AlGaSrTe4 (P4/nbm, #125) by r2SCAN+D3(BJ) (remark: doubtful) → mean electronic relative permittivity 7.490, long-wavelength refractive index (mean over directions) 2.737
Cu2BaBS4 (I-42m, #121) by r2SCAN meta-GGA → log moment slope with log volume 4.44, hydrostatic bulk modulus 72.1 GPa
Zn4SSe3 (I-42m, #121), -1% uniaxial strain along [001] by r2SCAN meta-GGA → lowest optical phonon at the zone centre (negative if imaginary) 75.71 cm⁻¹, mean electronic relative permittivity 6.158, long-wavelength refractive index (mean over directions) 2.481, birefringence (extraordinary less ordinary index) -0.010
Ti2VO6 (P42/mnm), (100) surface, ending in 3 O over Ti2V by r2SCAN+U → filled surface states above valence top 0.57 eV, tensile surface stress averaged over directions 0.2 N/m
CrMnCuS4 (Imma, #74) by r2SCAN meta-GGA → bulk modulus 93 GPa
ZnGaInO4 (P2/m, #10), Al_Zn–F_O complex, an ordered alloy by HSE06 hybrid DFT → binding energy (positive if they attract) (Fermi level at the valence band's top) -0.42 eV, binding energy (positive if they attract) (Fermi level at mid-gap) -0.42 eV, binding energy (positive if they attract) (Fermi level at the conduction band's bottom) -0.42 eV, binding energy (positive if they attract) (between neutral defects) -0.42 eV
La2PdInO6 (P21/c) by r2SCAN meta-GGA → electrons per atom (filled shells, La 5d) 1.1, band centre from the valence band top (filled shells, La 5d) -3.64 eV, electrons per atom (filled shells, La 4f) 0.2, band centre from the valence band top (filled shells, La 4f) -2.73 eV, electrons per atom (filled shells, Pd 4d) 8.2, band centre from the valence band top (filled shells, Pd 4d) -3.39 eV
Cu2MoS4 (P-42m) by r2SCAN+rVV10 → energy above hull 75 meV/atom, cohesive energy 4.31 eV/atom, density 3.93 g/cm³
Pb15TiO17 (Pmm2) by r2SCAN+rVV10 → layer step in vacuum level 0.40 eV, layer thickness between outermost nuclei 4.46 Å, layer spacing in the crystal 4.89 Å, shortest contact between layers 2.92 Å
K2Pt(PO4)2 (P-3) by HSE06 hybrid DFT → calculated band gap 4.14 eV
AlGa12In3 (P4/mmm, #123) by r2SCAN meta-GGA → mean Bader basin volume (In) 22.9 Å³, mean Bader basin volume (Ga) 19.4 Å³, mean Bader basin volume (Al) 13.6 Å³
Zr3Fe3GaGe2 (P-62m) by r2SCAN meta-GGA → quadrupole coupling size (Ge) 9.44 MHz, highest NQR line (Ge) 1.48 MHz